Calculated properties

compound	space group	theory	total magnetic moment [μB per formula unit]
MgCaBaTe3	Cmcm	DFT-r2SCAN	0.00